Calculated properties

Formula, Space group, System, Functional, Remark, Result, experimental value
TlRb₂CO₃F, No. 11, -, SG4, doubtful: the cell and its end members may not have kept one structure, energy relative to the composition-weighted average of Tl₃CO₃F and Rb₃CO₃F in their P63/m forms -16.38 meV per atom, -
ZnAg₂Cu, No. 99, -, r²SCAN, -, closest Cu–Zn contact distance 2.50 angstrom; closest Cu–Ag contact distance 2.70 angstrom; closest Ag–Zn contact distance 2.74 angstrom, -
Al₂ZnTe₃Se, No. 1, -, r²SCAN + SOC, -, intrinsic conductivity normalised by the relaxation time τ at 900 K 4.2e-05 ×10¹⁸ per Ω m s, -
GaInAg, No. 47, -, r²SCAN, -, width of the hyperbolic frequency range 0.00 eV; mean imaginary part of the interband dielectric function from 800 to 2500 nm 50, -
C12H12CuN2O6, Cc, -, HSE06, -, calculated band-gap energy 4.11 eV, -
TiK₂Cs₂O₄, No. 121, -, r²SCAN+rVV10 shifted to the HSE06 gap, -, RI (long-wavelength limit) 1.65; electronic contribution to the dielectric constant 2.71; index of refraction at 589 nm 1.67; Δn (long-wavelength limit) 0.038; Δn(589 nm) 0.042; Abbe number 34, -
cubic SrS(100) deposited on hexagonal MoTe₂(0001), -, -, r²SCAN+rVV10, -, work per unit area to separate the interface into two free surfaces 0.354 J m-2; shortest nearest-neighbour distance across the interface 3.75 angstrom; dipole potential step across the interface -0.285 eV, -
C10H8Cu3I3N2S, P-1, -, r²SCAN+rVV10, -, closest H–C contact distance 1.08 angstrom; closest N–C contact distance 1.34 angstrom; C–C nearest-neighbor distance 1.36 angstrom; closest C–S contact distance 1.74 angstrom; closest N–Cu contact distance 2.02 angstrom; closest Cu–S contact distance 2.27 angstrom, -
diantimony trisulfide (Sb₂S₃), No. 14, -, r²SCAN+rVV10, -, "in-plane effective electron mass m*e,∥ 0.79 mₑ; me* (DOS) 1.1 mₑ; effective conduction band density of states (300 K) 2.9e+19 cm⁻³; E_CB2 − E_CB1 0.02 eV; hole effective mass 1.0 mₑ; in-plane hole effective mass 0.89 mₑ", -
NiMgGe₃, No. 65, -, r²SCAN, -, main component Vzz of the EFG tensor at Mg 0.55 ×10²¹ V/m²; EFG asymmetry parameter η at the Mg site 0.35; unsigned quadrupole coupling constant (QCC) of Mg 2.65 MHz; highest-frequency Mg NQR line 0.777 MHz; main component Vzz of the EFG tensor at Ni -3.10 ×10²¹ V/m²; EFG asymmetry parameter η at the Ni site 0.09, -
(011̄2)-oriented CaCoC₂O₆ surface, No. 148, "top layer half a layer of O, then C, O, half a layer of O and CaCo, from the bulk band edges", r²SCAN+U, -, surface ionization energy 7.04 eV, -
Al₄CuRh₅, No. 123, -, r²SCAN, -, average partial charge on rhodium by Bader partitioning -1.71 e; average partial charge on copper by Bader partitioning 0.17 e; average partial charge on aluminum by Bader partitioning 2.10 e, -
cubic HfO₂(111) deposited on orthorhombic AlGaN₂(010) [wurtzite (10-10)], -, -, r²SCAN+rVV10, -, work per unit area to separate the interface into two free surfaces 1.73 J m-2; shortest nearest-neighbour distance across the interface 1.93 angstrom; dipole potential step across the interface -0.00314 eV, -
Bi₂GeTe₄, No. 166, -, r²SCAN+rVV10, -, area-normalized exfoliation energy 18.7 meV Å⁻²; energy per atom required to isolate a layer from the bulk 44 meV per atom; ionization potential (IP) of the isolated layer 5.35 eV, -
Ni₉La₂Sb, No. 65, -, r²SCAN + SOC, -, spin magnetization 0.08 T, -
"fluorite CaF₂(111) deposited on tetragonal PbTiO₃(100), lattice match 2", -, -, r²SCAN+rVV10, -, work per unit area to separate the interface into two free surfaces 0.837 J m-2; shortest nearest-neighbour distance across the interface 2.01 angstrom; dipole potential step across the interface -0.312 eV, -
AlCu₂Ag, No. 139, -, PBEsol, -, D(E) averaged from about 0.2 eV below to about 0.2 eV above EF 0.307 states/eV per atom; average Fermi velocity 9.859 10⁵ m/s; shear modulus (VRH average) 40.31 GPa; isotropic Young's modulus in the Voigt–Reuss–Hill (VRH) scheme 110.3 GPa; C11 156.2 GPa; C12 130.8 GPa, -
Ni₃CoFe₆, No. 99, -, PBEsol, -, D(E) averaged from about 0.4 eV below to about 0.4 eV above EF 1.109 states/eV per atom; spin polarisation near the Fermi level -5.85 %; largest single-site spin moment (m_max) 2.532 μ_B, -
Fe6GaB2, Immm, -, r²SCAN, -, theoretical density 7.58 g/cm³; signed distance to the hull of all other phases (positive above) 77 meV per atom; cohesive energy 4.93 eV per atom; DOS at the Fermi level 0.47 per eV per atom, -
Sn₂NaSbBr₈, No. 10, -, r²SCAN+rVV10, -, E_hull 42 meV per atom; cohesive energy 2.79 eV per atom; theoretical density 4.27 g/cm³; formation enthalpy with spin-orbit coupling -0.885 eV per atom, -
protoenstatite (magnesium metasilicate), -, for T = 300 K, r²SCAN, -, κph ∥ a 3.1 W/(m K); lattice thermal conductivity along [010] 3.7 W/(m K); κ_lat (c axis) 8.4 W/(m K), "MgSiO3 (enstatite, Pbca): thermal conductivity = 4.47 W/(m K) (293 K), thermal conductivity = 4.5 W/(m K) (298 K, average of literature measurements, mostly 20-35 C)"
C14H32CaN10O16, P-1, -, r²SCAN+rVV10, -, E_hull 170 meV per atom; cohesive energy 4.47 eV per atom; theoretical density 1.65 g/cm³, -
MnCoO₃, No. 12, -, r²SCAN, -, θCW -440 K, -
SnAu₂, No. 139, -, PBEsol, -, volume 19.4 Å³/atom, -
Zn4Se3S, I-42m, -, r²SCAN+rVV10, -, shear elastic modulus 31 GPa; Young's modulus E 81 GPa, -
Al₂ZnGeN₄, No. 121, -, r²SCAN, -, static εr 8.8, -
Ga₂GeTe, No. 122, "V_Ga, under the most favorable growth conditions for the defect", r²SCAN+rVV10 with HSE06 band edges, further charges may be stable, formation energy at the VBM for charge state +1 2.34 eV; formation energy at the VBM for charge state -1 2.39 eV; formation energy at the VBM for charge state -2 3.00 eV; formation energy at the VBM for charge state -3 3.90 eV, -
TiMnFeSn, F-43m, -, r²SCAN, -, saturation magnetization 0.91 T; spin polarization P at the Fermi energy -17 %, -
gruzdevite (Hg₃Cu₆Sb₄S₁₂), -, -, r²SCAN, -, compression modulus 58 GPa, -
AgTlTe, No. 62, N_Te, r²SCAN+rVV10 with HSE06 band edges, further charges may be stable, charge-state transition level (+/−) referenced to the VBM 0.10 eV; charge-state transition level (+/−) under the CBM 0.98 eV, -
Li4Ta3NbO12, R3, -, r²SCAN, -, frequency of the highest phonon mode 911 cm-1; arithmetic mean of the phonon frequencies 374 cm-1; Debye temperature ΘD based on the mean phonon frequency ⟨ω⟩ 717 K; widest gap in the phonon density of states 167 cm-1; zero-point energy correction 69.5 meV per atom; specific heat at constant volume at 298 K 0.440 J g⁻¹ K⁻¹, -
NbPd9Cu2, P4/mmm, -, r²SCAN, -, width of the hyperbolic frequency range 0.00 eV; mean imaginary part of the interband dielectric function from 800 to 2500 nm 59, -